First-principles data

Crystal; Space group; Theory; Remark; Result
MnAl2Pd9; P-3m1; PBEsol+SOC; another spin order may be lower; magnetic moment 4.14 μB per formula unit
Pr4GaSe3; Pm-3m; DFT-r2SCAN; 4f moments left out; total spin moment per formula unit 0.00 μB
intermetallic Ra₂Pd; Pa3̄; DFT-r2SCAN; -; total spin moment per formula unit 0.00 μB
CsMgMnBr₅ (cesium magnesium manganese bromide); C2/c; r2SCAN+U+rVV10; -; magnetic moment 0.00 μB/formula unit
intermetallic Y₅CoHg₄; P4/mmm; DFT-HSE06; another spin order may be lower; net magnetic moment per formula unit 0.70 μB
FeMn₂S₄ (iron manganese sulfide); C2/m; DFT-HSE06; "doubtful: the cell isn't fully relaxed; another spin order may be lower"; total magnetic moment 12.00 μB per formula unit
intermetallic PdPtNi₂; P4mm; vdW-DF; another spin order may be lower; magnetic moment per formula unit 1.81 μB
MoCuCd₆As₁₆ (molybdenum copper cadmium arsenide); I222; r2SCAN+rVV10; -; total magnetic moment per formula unit 0.00 μB
intermetallic Ce₃Ni₂Sn₇; Cmmm; DFT-r2SCAN; -; total magnetic moment 0.79 μB per formula unit
YIrP (yttrium iridium phosphide); P6₃/mmc; DFT-PBE; -; net moment per formula unit 0.00 μB
CeB₄C₂; I4/mmm; DFT-r2SCAN; -; total magnetic moment 0.00 μB/formula unit
Tl2NiFeF7; Imma; DFT-r2SCAN; another spin order may be lower; total magnetic moment per formula unit 3.00 μB